Crystal; Space group; System; Functional; Result
La4Pd3Sn; Pmm2; -; r²SCAN; "elastic tensor component C44 24.2 GPa; elastic tensor component C55 13.8 GPa; elastic tensor component C66 28.4 GPa"
ordered Mg0.625Cd0.375S; P-4; Mg_{Cd}⁰ defect (site 2 of 2), 32 atoms per supercell, pure elements as reference; GGA-PBEsol; formation energy E_f -1.6 eV
Sc3ZnN; R-3c; -; r²SCAN; N(EF) 0.094 per eV per atom
As1 In1 N2 Zr4; P-6m2; -; r²SCAN; "⟨V_Bader⟩(Zr) 14.0 Å^3; ⟨V_Bader⟩(In) 28.7 Å^3; ⟨V_Bader⟩(As) 22.7 Å^3; ⟨V_Bader⟩(N) 13.1 Å^3"
Ba2TeH2; I4/mmm; -; HSE; V/N 27 A^3/atom
Ca5Ga; P4/mmm; -; r²SCAN; "interband contribution to ε2 at 3 eV 3.0; interband contribution to ε2 at 5 eV 2.9"
Pd2 Sc3 Si4; C2/m; -; r²SCAN; "interband contribution to ε2 at 3 eV 13; interband contribution to ε2 at 5 eV 9.2"
Mn6Rh5Pd; Cmmm; -; r²SCAN; "distance between the nearest manganese and rhodium atoms 2.61 Å; distance between the nearest manganese and palladium atoms 2.64 Å"
Be1 Cd1 P4 Si2; I-4; -; r²SCAN; "EFG Vzz (Be) 0.138 ×10²¹ V/m²; Be quadrupolar asymmetry parameter ηQ 0.00; Be quadrupolar coupling magnitude 0.177 MHz; position of the highest-frequency peak in the beryllium NQR spectrum 0.088 MHz; EFG Vzz (Cd) 0.64 ×10²¹ V/m²; Cd quadrupolar asymmetry parameter ηQ 0.00"
In2 Ir2 Zn1; C2/c; -; r²SCAN; "R at λ = 450 nm 44 %; R at λ = 550 nm 50 %; R at λ = 633 nm 53 %; R at λ = 650 nm 54 %"
Ag1 Cu3 Mo2 Ta2; P4mm; -; r²SCAN; "ρ_calc 11.64 g/cm³; average distance from each atom to its closest neighbor 2.648 Å; a 3.267 Å; unit-cell parameter c 11.39 Å; average distance from the Ta site to its first coordination shell 2.855 Å"
Cu4 Zn1; C2/m; -; r²SCAN; formation enthalpy 0.0 eV/atom